DFT results

With vdW-DF-cx, we obtain for D88 Ti5Si3 a cell volume (16 atoms) of 242.4 Å³.
With SevenNet-l3i5 (machine-learned potential), we obtain for TiNbMo2 in P2/m, #10 a volume of the conventional unit cell (Z = 1) of 66.12 Å³ and a volume per atom of 16.53 Å³.
Calculations on Y3Sc2GaN6 in Cm, #8 with DFT-PBEsol yield a volume of the unit cell of 302.3 Å³ and a number of formula units Z of 2.
With DFT (r2SCAN), we obtain for Zr3MoN6 in R3, #146 a unit-cell volume (hexagonal axes) of 375.3 Å³ and a number of formula units Z of 3.
Calculations on CsAu(IO3)4 in C2 with DFT (r2SCAN) yield a unit-cell volume of 643.3 Å³, a number of formula units Z of 2 and a volume per atom of 17.87 Å³.
Calculations on PtCoCu2Al4 in I4/mmm with DFT-PBEsol yield a cell volume V (Z = 2) of 206.1 Å³.
Calculations on KNaS in Pnma, #62 with DFT (r2SCAN) yield a cell volume (Z = 4) of 299.3 Å³.
With DFT-PBE, we obtain for CoCuAl2 in P4mm, #99 a conventional cell volume (4 atoms) of 52.21 Å³.
Calculations on In2Al2NP3 in C2 with vdW-DF3-opt2 yield a unit cell volume of 319.8 Å³ and a number of formula units Z of 2.
Calculations on Sc4RhCu2In in R-3m, #166 with DFT-PBEsol yield a volume of the conventional unit cell (hexagonal axes, 24 atoms) of 427.7 Å³.
With r2SCAN+rVV10, we obtain for KNbS4 in C2/c, #15 a cell volume V (Z = 4) of 627.4 Å³.
With rVV10, we obtain for In4Te3 in R-3m, #166 a cell volume V (hexagonal axes) of 679.4 Å³ and a number of atoms in the cell of 21.